Simulation summary

monoclinic Pd3Sr2Sb2 in C2/m by r²SCAN → EFG tensor eigenvalue Vzz for Sr 5.17 ×10²¹ V/m², η of the EFG at Sr 0.54, size of the Sr NMR quadrupolar coupling CQ 38.1 MHz, highest-frequency Sr NQR line 6.20 MHz, EFG tensor eigenvalue Vzz for Sb -17.0 ×10²¹ V/m², η of the EFG at Sb 0.65
V3B2(110) [P4/mbm]/HfO2(100) [P4_2/nmc] interface by r²SCAN+rVV10 (remark: this method failed a lab check: work of separation) → work of separation (WoS) 2.24 J m-2
monoclinic InAlB8P6Sb4 in Pm, -1% [010] uniaxial strain by HSE → computed Eg^dir 0.746 eV, energy difference ΔE with respect to the unstrained lattice 1.136 meV atom⁻¹, uniaxial stress (+ tensile, − compressive) -2.237 GPa
Ge/AlAs on AlAs(110) by HSE06 + SOC → VBM of Ge relative to AlAs 1.27 eV, computed Eg(Ge) 0.670 eV, computed Eg(AlAs) 1.99 eV; vs lab value: the interface of Ge with AlAs: valence band offset = 0.95 eV (in size, photoemission)
tetragonal HfBa2Se4 in I4/mmm, holes by r²SCAN + SOC (remark: The undoped crystal's own electrons and holes change the coefficient by 10 μV/K or more up to 10¹⁸ per cm³ at 600 K and up to 10¹⁹ at 900 K, and the second set's often at heavier doping and lower temperature too. Those values, of which some even have their sign reversed, hang on the gap, and on giving electrons and holes the same relaxation time. r2SCAN usually makes a gap too narrow. HSE06 gives these bands a gap of 1.12 eV) → maximum power factor divided by relaxation time at 300 K 18 ×10¹⁰ W/(m K² s), maximum power factor divided by relaxation time at 600 K 39 ×10¹⁰ W/(m K² s), maximum power factor divided by relaxation time at 900 K 48 ×10¹⁰ W/(m K² s)
CrFe2Rh3 in Cmmm by r²SCAN + SOC → magnetic polarization J (spin only) 1.29 T
CsRe(CN)3 in Fm-3m by r²SCAN → density of states at the Fermi level with spin-orbit coupling 0.20 per eV per atom
triclinic PbFe2Se4O12 in P1 by r²SCAN+U → magnitude of the Fe spin magnetic moment with spin-orbit coupling 4.00 Bohr magnetons
tetragonal TaLuO4 in I4_1/a, chlorine-for-oxygen substitution (Cl_O), in the growth regime where the defect forms most readily by r²SCAN with HSE06 band edges (remark: further charges may be stable) → formation energy (charge +1, Fermi level at VBM) -1.51 eV, formation energy (charge 0, Fermi level at VBM) 2.87 eV
orthorhombic Ba3Li4P4 in Immm by r²SCAN + SOC → magnitude of the valence-band spin splitting 0.00 meV, spin-splitting parameter α of the valence band 0.00 eV Å, spin-orbit-induced spin splitting in the conduction band 0.00 meV, spin-splitting strength α in the conduction band 0.00 eV Å
triclinic CoTe6O13 in P-1 by r²SCAN+U → K0 48 GPa
rhombohedral Mn7Cr2Hf3 in R-3m by r²SCAN → volume 15.4 Å^3/atom
tetragonal GaNiTa4 in I422 by r²SCAN → real part of the dielectric function at 633 nm 1.4, imaginary part of the dielectric constant at a wavelength of 633 nm 20
NdCuAl3 in I4mm by r²SCAN → λep 0.21, share of the total EPC constant due to the three lowest-frequency phonon branches 34 %, superconducting transition temperature neglecting 4f magnetic moments 0.00 K, superconducting transition temperature from an anisotropic calculation without 4f moments 0.00 K, renormalized Sommerfeld coefficient γ0(1 + λep) 3.4 mJ/(K² mol of formula units), N(EF) for both spins 0.24 per eV per atom
Hf4Fe3Rh in P4/mmm by TASK (remark: doubtful) → spin polarisation of the electronic states near the Fermi level -27.12 %
monoclinic PdCu2F8 in C2/m by r²SCAN+rVV10 shifted to the HSE06 gap → refractive index extrapolated to infinite wavelength 2.01, high-frequency dielectric constant 4.03, index of refraction at 589 nm 2.18, long-wavelength birefringence 0.218, Δn at 589 nm 0.262, reciprocal dispersive power 6.3
monoclinic Pu2PaBa3O9 in C2/m by r²SCAN+U → distance between the nearest protactinium and oxygen atoms 2.16 angstrom, distance between the nearest plutonium and oxygen atoms 2.19 angstrom, distance between the nearest barium and oxygen atoms 2.78 angstrom
hexagonal RbScSe2O6 in P6_3mc by rev-vdW-DF2 → E_form -1.85 eV/atom
trigonal Nb2SrBa3O9 in P-3m1 by G0W0 from r²SCAN, before the exciton → computed Eg (G0W0, no excitonic correction) 4.91 eV
Cu3Ni4NbO12 in Cm by r²SCAN+U → magnetic moment per atom 0.30 Bohr magnetons per atom
orthorhombic Al12RuMn in Amm2 by r²SCAN → d ln M/d ln V 12.4, bulk modulus under hydrostatic loading 107 GPa
AgAsTeO6 in P-31c, interstitial H, in equilibrium with the phases into which the crystal would decompose by r²SCAN with HSE06 band edges (remark: further charges may be stable) → formation energy (EF = Eg/2) 0.76 eV
monoclinic Au2Cu4La3 in C2/m by r²SCAN → volume 21.9 Å^3/atom
Pt(111) on Mo2C(101) (ζ-Fe2N structure) by r²SCAN+rVV10 → interfacial spacing d 1.97 angstrom
AlB2-type CaSi2, (11-22) surface plane by r²SCAN → surface energy σ 0.48 J m-2
orthorhombic SnSrOTe in Pbcm by HSE → computed band gap 1.77 eV
trigonal ReTaS3Te in P3m1 by r²SCAN+D3(BJ) → DOS within ~0.2 eV of EF 0.449 states/eV per atom, spin polarisation of the electronic states near the Fermi level -18.96 %, maximum atom-resolved spin moment 0.346 Bohr magnetons
monoclinic Cu2Ba4O7 in P2_1/c, at T = 300 K by r²SCAN → cubic anharmonic force as a percentage of the harmonic force at classical thermal displacements 18, percent 4-phonon contribution to τ⁻¹ of heat-carrying phonons 5, percentage contribution of tunneling to thermal conductivity 7
trigonal Al2Nb3TiC2 in P3m1 by r²SCAN → density of states at the Fermi level 0.38 per eV per atom
tetragonal In2Co in P4/mmm by r²SCAN → EFG tensor eigenvalue Vzz for Co 1.60 ×10²¹ V/m², η of the EFG at Co 0.00, size of the Co NMR quadrupolar coupling CQ 16.2 MHz, highest-frequency Co NQR line 3.48 MHz, EFG tensor eigenvalue Vzz for In 22.4 ×10²¹ V/m², η of the EFG at In 0.60
monoclinic PdSe2O5 in C2/c, copper interstitial (Cu_i) by r²SCAN+rVV10 with HSE06 band edges (remark: further charges may be stable) → FWHM at 300 K of the luminescence from hole capture by a centre of charge 0 0.48 eV
SrMgH4 in Cmc21 by r²SCAN → avg. Bader charge (Sr) 1.53 e, avg. Bader charge (Mg) 1.66 e, avg. Bader charge (H) -0.80 e